First-principles data

* Eu3Rh4Al12 (space group #194): r2SCAN modulus of rigidity 77.6 GPa, Young's modulus 189 GPa, ν 0.22, ρ 6.07 g cm⁻³, bulk modulus B 113 GPa, universal anisotropy factor AU 0.03
* BaLa3GeN2 (space group #63): r2SCAN modulus of rigidity 27 GPa, Young's modulus 69 GPa
* Fe3InGe2 (space group P6/mmm): r2SCAN modulus of rigidity 67 GPa, Young's modulus 170 GPa
* Rb2Si4O9 (space group #2): r2SCAN modulus of rigidity 14 GPa, Young's modulus 34 GPa; vs experimental value: Rb2Si4O9 (amorphous): shear modulus = 18.2 GPa